Ag2Cs2HfS4 [No. 21]; PBEsol, with HSE06's band energies; ambipolar electron-hole mobility 13.4 cm2/V·s